Computed values

| compound | space group | functional | incompressibility [GPa] |
|---|---|---|---|
| LiICl2 | No. 194 | MACE-MPA-0 (machine-learned potential) | 25 |